Compound  Space group  Case  Method  Result
HgAsP  P3m1, no. 156  -  PBEsol  elastic stiffness coefficient c44 1.69 GPa; ν (Hill average) 0.290
SrAu2SiTe4  I222  -  r2SCAN+rVV10  E_above_hull 60 meV/atom; cohesive energy per atom 3.56 eV per atom; mass density 6.80 g/cc; formation energy with SOC -0.492 eV per atom
Ba3Nb2O2(PO4)4  P-1, no. 2  F-for-O substitution (F_O), 2i site, fractional coordinates 0.23, 0.57, 0.6, growth regime where this defect forms most readily  r2SCAN with HSE06 band edges  defect formation energy of the +1 charge state for EF at the valence band edge -3.02 eV; defect formation energy of the 0 charge state for EF at the valence band edge 0.45 eV
Fr2KV3F12  R-3, no. 148  -  r2SCAN+U  density of states effective mass for electrons 26 m_e; effective density of states for electrons at T = 300 K 3.2e+21 cm^-3; separation between the lowest conduction band and the next one of the same spin 0.00 eV; energy distance to the bottom of the conduction band of opposite spin 1.22 eV; m*_DOS,h 32 m_e; effective density of states in the valence band at 300 K 4.4e+21 cm^-3
MnGa2WO8  Cmmm, no. 65  -  r2SCAN+U  bulk elastic modulus 207 GPa
Y4Zr3O12  P1, no. 1  temperature: 300  r2SCAN  r2SCAN-BTE phonon thermal conductivity at 300 K, maximised over all directions 4.34 W/m·K; lattice contribution to the thermal conductivity at 300 K (directional average, single isotope per element, r2SCAN + BTE) 3.58 W/m·K; fractional four-phonon contribution to the inverse lifetime of heat-carrying phonons at 300 K from Boltzmann transport theory at the r2SCAN level 7.9 %; phonon mean free path at 50% cumulative lattice thermal conductivity at 300 K (BTE, r2SCAN) 37.3 nm; a-axis lattice thermal conductivity at 300 K (r2SCAN, phonon BTE) 3.23 W/m·K; lattice thermal cond. κ_latt ∥ b (T = 300 K, r2SCAN, Boltzmann eq.) 4.33 W/m·K
Cu2HgGeSe2Te2  C2, no. 5  Cl-for-Te substitution (Cl_Te), substituted fraction x = 1/8  PBEsol  density of states within about 0.4 eV of the Fermi energy 0.293 states/eV per atom
La2Rh3Hg  R-3m, no. 166  -  r2SCAN+D3(BJ)-ATM  ΔHf -0.62 eV per atom
BaRh  R-3m, no. 166  -  r2SCAN+rVV10  magnetic moment 0.36 Bohr magnetons per atom
RhSiS  P21/c, no. 14  -  MACE-MPA-0 (machine-learned potential)  arithmetic mean of the Voigt and Reuss shear moduli 44.56 GPa; Hill Young's modulus EH 116.3 GPa; Γ-point frequency of the computational cell's topmost phonon branch 317.2 1/cm; ν (Hill average) 0.304; longitudinal wave speed cL in a polycrystal 5.298 km s⁻¹; polycrystalline shear wave velocity 2.809 km s⁻¹
Ba2ZrS4  I4/mmm  -  r2SCAN+rVV10 and r2SCAN  electron Fröhlich coupling constant 1.61; electron polaron binding energy Ep 56 meV; polaronic electron mass 0.48 m_e; valence-band Fröhlich constant 2.78; hole polaron binding energy 97 meV; hole polaron effective mass 2.0 m_e
La2Ir4SnAs3  P-4m2, no. 115  -  r2SCAN  n(La 5d) per atom summed over filled states 2.2; occupied La 5d band center relative to the Fermi level -2.91 eV; n(La 4f) per atom summed over filled states 0.2; occupied La 4f band center relative to the Fermi level -2.03 eV; n(Ir 5d) per atom summed over filled states 8.0; occupied Ir 5d band center relative to the Fermi level -3.07 eV